{"formula": "AlNi5", "sg": "Cmmm, orthorhombic", "xc": "DFT-PBEsol", "magnetic moment [μB per formula unit]": 1.22}
{"formula": "Co2Sb2O5", "sg": "Pbam", "xc": "r²SCAN+U+rVV10", "magnetic moment per formula unit [μB]": 0.00}
{"formula": "Co13Au2", "sg": "P-1, triclinic", "xc": "DFT-r2SCAN", "magnetic moment [μB/formula unit]": 25.47}
{"formula": "KLuZnPo3", "sg": "Cmcm", "xc": "r²SCAN+rVV10", "magnetic moment [μB/formula unit]": 0.00}
{"formula": "GdCuCr4S8", "sg": "F-43m, cubic", "xc": "DFT-r2SCAN", "total magnetic moment [μB per formula unit]": 19.00}
{"formula": "BaIrGa6", "sg": "P4/mmm, tetragonal", "xc": "DFT-r2SCAN", "total magnetic moment [μB per formula unit]": 0.00}
{"formula": "KUO3", "sg": "Pm-3m", "xc": "r²SCAN+U", "magnetic moment [μB per formula unit]": 0.00}
{"formula": "FeOCl-type ZrNBr", "xc": "HSE06+D3", "net magnetic moment [μB/formula unit]": 0.00}
{"formula": "CsInSe2", "sg": "I-4m2, tetragonal", "xc": "r²SCAN+rVV10", "magnetic moment [μB/formula unit]": 0.00}
{"formula": "VFeRh", "sg": "I4mm, tetragonal", "xc": "DFT-r2SCAN", "total magnetic moment per formula unit [μB]": 0.00}
{"formula": "Ti2Ni2In", "sg": "P4/mbm, tetragonal", "xc": "DFT-r2SCAN", "net magnetic moment [μB per formula unit]": 0.00}
{"formula": "Mg2Cr2P2BrCl", "sg": "Cmm2", "xc": "RPBE", "remark": "another spin order may be lower", "magnetic moment [μB/formula unit]": 8.0}
{"formula": "Ba3Bi2O", "sg": "Cmcm, orthorhombic", "xc": "r²SCAN+rVV10", "net moment [μB/formula unit]": 0.00}
{"formula": "cubic CdSe", "sg": "F-43m, cubic", "xc": "r²SCAN+rVV10", "net magnetic moment [μB per formula unit]": 0.00}
{"formula": "MgCu2O3", "sg": "Cmc21", "xc": "DFT-PBEsol", "remark": "another spin order may be lower", "magnetic moment [μB/formula unit]": 1.49}
{"formula": "Cs2RbTlCu4Ge4Se12", "sg": "P4cc, tetragonal", "xc": "DFT-HSE06", "net moment per formula unit [μB]": 0.00}